Simulation summary

We ran DFT (r2SCAN) on orthorhombic MgTe2O5 (No. 60) and found that its electron Frohlich coupling is 3.27, its electron polaron binding is 176 meV, its electron polaron mass is 2.4 m_e, its hole Frohlich coupling is 2.57, its hole polaron binding is 138 meV and its hole polaron mass is 1.2 m_e.
When cubic MgCd7Te8 (No. 216) is calculated with r2SCAN+rVV10 and r2SCAN, the electron Frohlich coupling is 0.336, the electron polaron binding is 7.2 meV, the electron polaron mass is 0.11 m_e, the hole Frohlich coupling is 0.796, the hole polaron binding is 17 meV and the hole polaron mass is 0.75 m_e.
We ran r2SCAN+rVV10 and r2SCAN on orthorhombic MgZnTe2 (No. 31) and found that its electron Frohlich coupling is 0.393, its electron polaron binding is 12 meV, its electron polaron mass is 0.17 m_e, its hole Frohlich coupling is 0.791, its hole polaron binding is 24 meV and its mean longitudinal polar phonon is 30 meV.
When syngenite K2Ca(SO4)2·H2O is calculated with DFT (r2SCAN), the electron Frohlich coupling is 3.70, the electron polaron binding is 180 meV, the electron polaron mass is 1.3 m_e, the hole Frohlich coupling is 19.6 and the mean longitudinal polar phonon is 46 meV.
When Ca5Al6O14 (Cmc21) is calculated with DFT (r2SCAN), the electron Frohlich coupling is 2.48, the electron polaron binding is 157 meV, the electron polaron mass is 0.74 m_e, the hole Frohlich coupling is 13.6 and the mean longitudinal polar phonon is 61 meV.
We ran DFT (r2SCAN) on monoclinic Cu2B2SeS3 (No. 5) and found that its electron Frohlich coupling is 0.172, its electron polaron binding is 11 meV, its electron polaron mass is 0.46 m_e, its hole Frohlich coupling is 0.211 and its hole polaron binding is 13 meV.
We ran DFT (r2SCAN) on orthorhombic Nb2Pt3S8 (No. 55) and found that its electron Frohlich coupling is 0.282, its electron polaron binding is 5.6 meV, its electron polaron mass is 0.54 m_e, its hole Frohlich coupling is 0.401, its hole polaron binding is 7.9 meV and its hole polaron mass is 1.3 m_e.
We ran DFT (r2SCAN) on Ba(BF4)2 (C2/m) and found that its electron Frohlich coupling is 7.30, its hole Frohlich coupling is 28.4 and its mean longitudinal polar phonon is 36 meV.